First-principles data

At the GGA-PBEsol level, Mo2 Nb1 Zr1 [Fm-3m, #225] shows an atomic volume of 17 Å3/atom. According to r²SCAN, Ca1 Cd2 Mg2 O6 Zn1 [Cm, #8] has a static relative permittivity of 8.